ZrSc6S8 (space group #225) was studied in r2SCAN meta-GGA, where its lattice constant a equals 10.37 Å. Within r²SCAN+D3(BJ), Zr2Hf3S8Te2 (space group #164) is found to have a lattice constant a of 3.698 Å and a lattice constant c of 30.48 Å. Within r2SCAN meta-GGA, Ga3Ir4ScLa2 (space group #21) is found to have a lattice constant a of 6.008 Å, a lattice constant b of 6.009 Å and a lattice constant c of 10.82 Å. Within r2SCAN meta-GGA, InScYN3 (space group #44) (ε_biax = -1.5% in the (001) plane) is found to have a lattice constant a of 3.277 Å, a lattice constant b of 4.657 Å, a lattice constant c of 9.981 Å, a density of 6.338 g/cm³, a mean distance to the nearest neighbour of 2.288 Å and a shortest distance from Y to its first shell of neighbours of 2.332 Å. Within r2SCAN meta-GGA, Ga2ZnCu2S5 (space group #8) is found to have a lattice constant a of 19.49 Å, a lattice constant b of 3.746 Å, a lattice constant c of 5.354 Å, a density of 4.348 g/cm³, a mean distance to the nearest neighbour of 2.275 Å and a β of the conventional cell of 105.9 °. Ru7V6 (space group #166) was studied in r2SCAN meta-GGA, where its lattice constant a equals 4.763 Å, its lattice constant c equals 26.64 Å, its density equals 9.647 g/cm³, its mean distance to the nearest neighbour equals 2.492 Å, its shortest distance from Ru to its first shell of neighbours equals 2.378 Å and its longest distance from Ru to its first shell of neighbours equals 2.999 Å. Al(Mo) in scheelite-type MoCaO4 (space group #88) (25% Al doping) was studied in HSE06 hybrid DFT, where its lattice constant a equals 5.226 Å, its lattice constant c equals 11.52 Å, its mean distance from the doped site to its 4 nearest neighbours equals 1.768 Å and its change in volume per atom equals 0.011 %. Cu2SiSe3 (space group #14) (ε_biax = -0.75% in the (001) plane) was studied in DFT (PBEsol), where its lattice constant a equals 6.290 Å, its lattice constant b equals 6.374 Å, its lattice constant c equals 13.43 Å, its density equals 5.444 g/cm³, its mean distance to the nearest neighbour equals 2.326 Å and its shortest distance from Si to its first shell of neighbours equals 2.256 Å. As measured, unstrained Cu2SiSe3 (β, monoclinic, Cc) has a density of 5.15 g/cm³.